First-principles data

Calculations on SrO (strontia) (P63/mmc, No. 194) with DFT (r2SCAN) yield a bulk over shear modulus of 2.91, a longitudinal sound speed of 5.09 km/s, a transverse sound speed of 2.47 km/s, a mean sound speed of 2.78 km/s, a Debye temperature of 303 K and a minimum lattice thermal conductivity of 0.75 W/(m K). When SrO (phase not stated) is measured, the transverse speed of sound is 3.548 km/s (160 K, Hill average of single-crystal elastic constants). When SrO (rock salt, Fm-3m) is measured, the longitudinal speed of sound is 5.771 km/s (single crystal, 298 K, Hill average from single-crystal constants, ultrasonic pulse) and the Debye temperature is 437.8 K (298 K, from elastic constants, Hill average of single-crystal elastic constants, ultrasonic pulse).

Calculations on SbSBr (antimony sulfobromide) (Pnma, No. 62) with r²SCAN+rVV10 yield a bulk over shear modulus of 1.80, a longitudinal sound speed of 2.93 km/s, a transverse sound speed of 1.65 km/s, a mean sound speed of 1.84 km/s, a Debye temperature of 183 K and a minimum lattice thermal conductivity of 0.39 W/(m K).

With DFT (r2SCAN), we obtain for Ba2CuMoO6 (C2/m, No. 12) a bulk over shear modulus of 2.34, a longitudinal sound speed of 5.18 km/s, a transverse sound speed of 2.71 km/s, a mean sound speed of 3.03 km/s, a Debye temperature of 376 K and a minimum lattice thermal conductivity of 1.0 W/(m K).

Calculations on C14H28MnN6O4S2 (P-1, No. 2) with r²SCAN+rVV10 yield a bulk over shear modulus of 2.17, a longitudinal sound speed of 3.97 km/s, a transverse sound speed of 2.12 km/s, a mean sound speed of 2.37 km/s, a Debye temperature of 334 K and a minimum lattice thermal conductivity of 1.0 W/(m K).

Calculations on AgHg2AlS4 (I-42m) with DFT (r2SCAN) yield a bulk over shear modulus of 3.75, a longitudinal sound speed of 3.83 km/s, a transverse sound speed of 1.70 km/s, a mean sound speed of 1.92 km/s, a Debye temperature of 199 K and a minimum lattice thermal conductivity of 0.49 W/(m K).

Calculations on La2RuZn2 (C2/m, No. 12) with DFT (r2SCAN) (remark: metallic, and in good metals electrons carry most of the heat) yield a bulk over shear modulus of 4.57, a longitudinal sound speed of 3.22 km/s, a transverse sound speed of 1.33 km/s, a mean sound speed of 1.50 km/s, a Debye temperature of 154 K and a minimum lattice thermal conductivity of 0.39 W/(m K).

Calculations on NiPdPt2O6 (Cmmm) with r²SCAN+U yield a bulk over shear modulus of 3.20, a longitudinal sound speed of 5.63 km/s, a transverse sound speed of 2.64 km/s, a mean sound speed of 2.98 km/s, a Debye temperature of 397 K and a minimum lattice thermal conductivity of 1.2 W/(m K).

With DFT (r2SCAN), we obtain for BaCuSF (barium copper sulfur fluoride) (P4/nmm, No. 129) a bulk over shear modulus of 2.19, a longitudinal sound speed of 4.42 km/s, a transverse sound speed of 2.36 km/s, a mean sound speed of 2.63 km/s, a Debye temperature of 294 K and a minimum lattice thermal conductivity of 0.71 W/(m K).

With DFT (r2SCAN), we obtain for HfZrAu2Ga2 (P-6m2, No. 187) (remark: metallic, and in good metals electrons carry most of the heat) a bulk over shear modulus of 2.08, a longitudinal sound speed of 4.37 km/s, a transverse sound speed of 2.37 km/s, a mean sound speed of 2.64 km/s, a Debye temperature of 298 K and a minimum lattice thermal conductivity of 0.73 W/(m K).

With DFT (r2SCAN), we obtain for Sc5CoZn4 (P4/mmm, No. 123) (remark: metallic, and in good metals electrons carry most of the heat) a bulk over shear modulus of 1.59, a longitudinal sound speed of 5.56 km/s, a transverse sound speed of 3.25 km/s, a mean sound speed of 3.61 km/s, a Debye temperature of 410 K and a minimum lattice thermal conductivity of 0.98 W/(m K).

Calculations on LaFe2Al5 (Immm, No. 71) with DFT (r2SCAN) (remark: metallic, and in good metals electrons carry most of the heat) yield a bulk over shear modulus of 1.51, a longitudinal sound speed of 5.93 km/s, a transverse sound speed of 3.51 km/s, a mean sound speed of 3.89 km/s, a Debye temperature of 445 K and a minimum lattice thermal conductivity of 1.1 W/(m K).

Calculations on Na2BeB2O5 (C2/c, No. 15) with DFT (r2SCAN) yield a bulk over shear modulus of 1.88, a longitudinal sound speed of 6.55 km/s, a transverse sound speed of 3.65 km/s, a mean sound speed of 4.07 km/s, a Debye temperature of 557 K and a minimum lattice thermal conductivity of 1.6 W/(m K).

With DFT (r2SCAN), we obtain for Sr3RuN3 (Cmcm, No. 63) a bulk over shear modulus of 1.78, a longitudinal sound speed of 5.13 km/s, a transverse sound speed of 2.91 km/s, a mean sound speed of 3.23 km/s, a Debye temperature of 365 K and a minimum lattice thermal conductivity of 0.88 W/(m K).

With DFT (r2SCAN), we obtain for Sc3PbC (Pm-3m, No. 221) (remark: metallic, and in good metals electrons carry most of the heat) a bulk over shear modulus of 1.24, a longitudinal sound speed of 5.87 km/s, a transverse sound speed of 3.66 km/s, a mean sound speed of 4.03 km/s, a Debye temperature of 451 K and a minimum lattice thermal conductivity of 1.0 W/(m K).

Calculations on Co3Se4 (tricobalt tetraselenide) (C2/m, No. 12) with DFT (r2SCAN) yield a bulk over shear modulus of 1.67, a longitudinal sound speed of 4.66 km/s, a transverse sound speed of 2.68 km/s, a mean sound speed of 2.98 km/s, a Debye temperature of 346 K and a minimum lattice thermal conductivity of 0.85 W/(m K).

Calculations on Ca2Ni3GaSi4 (P-4m2, No. 115) with DFT (r2SCAN) (remark: metallic, and in good metals electrons carry most of the heat) yield a bulk over shear modulus of 1.98, a longitudinal sound speed of 6.35 km/s, a transverse sound speed of 3.49 km/s, a mean sound speed of 3.89 km/s, a Debye temperature of 464 K and a minimum lattice thermal conductivity of 1.2 W/(m K).

With DFT (r2SCAN), we obtain for Y2Ni4CuAs3 (P-4m2, No. 115) (remark: metallic, and in good metals electrons carry most of the heat) a bulk over shear modulus of 2.83, a longitudinal sound speed of 5.22 km/s, a transverse sound speed of 2.56 km/s, a mean sound speed of 2.87 km/s, a Debye temperature of 344 K and a minimum lattice thermal conductivity of 0.93 W/(m K).

With DFT (r2SCAN), we obtain for Zr3Ru2In (P4/mmm, No. 123) (remark: metallic, and in good metals electrons carry most of the heat) a bulk over shear modulus of 2.15, a longitudinal sound speed of 5.08 km/s, a transverse sound speed of 2.72 km/s, a mean sound speed of 3.04 km/s, a Debye temperature of 339 K and a minimum lattice thermal conductivity of 0.82 W/(m K).

With DFT (r2SCAN), we obtain for AgAsS2 (C2/c, No. 15) a bulk over shear modulus of 2.29, a longitudinal sound speed of 2.86 km/s, a transverse sound speed of 1.50 km/s, a mean sound speed of 1.68 km/s, a Debye temperature of 176 K and a minimum lattice thermal conductivity of 0.41 W/(m K).

Calculations on MgZr2Cu2 (P42/mnm, No. 136) with DFT (r2SCAN) (remark: metallic, and in good metals electrons carry most of the heat) yield a bulk over shear modulus of 2.64, a longitudinal sound speed of 5.08 km/s, a transverse sound speed of 2.55 km/s, a mean sound speed of 2.86 km/s, a Debye temperature of 325 K and a minimum lattice thermal conductivity of 0.83 W/(m K).

Calculations on MnTi2S6 (C2/m) with r²SCAN+rVV10 yield a bulk over shear modulus of 1.95, a longitudinal sound speed of 4.46 km/s, a transverse sound speed of 2.46 km/s, a mean sound speed of 2.74 km/s, a Debye temperature of 303 K and a minimum lattice thermal conductivity of 0.72 W/(m K).

Calculations on CoPtAsO6 (P-31c) with r²SCAN+U (remark: metallic, and in good metals electrons carry most of the heat) yield a bulk over shear modulus of 1.95, a longitudinal sound speed of 5.99 km/s, a transverse sound speed of 3.31 km/s, a mean sound speed of 3.69 km/s, a Debye temperature of 504 K and a minimum lattice thermal conductivity of 1.5 W/(m K).

Calculations on MnGeO (P1) with DFT (r2SCAN) (remark: metallic, and in good metals electrons carry most of the heat) yield a bulk over shear modulus of 2.08, a longitudinal sound speed of 4.45 km/s, a transverse sound speed of 2.41 km/s, a mean sound speed of 2.68 km/s, a Debye temperature of 326 K and a minimum lattice thermal conductivity of 0.85 W/(m K).

With DFT (r2SCAN), we obtain for HfTiB3 (Cmcm) (remark: metallic, and in good metals electrons carry most of the heat) a bulk over shear modulus of 1.13, a longitudinal sound speed of 7.59 km/s, a transverse sound speed of 4.83 km/s, a mean sound speed of 5.31 km/s, a Debye temperature of 727 K and a minimum lattice thermal conductivity of 2.0 W/(m K).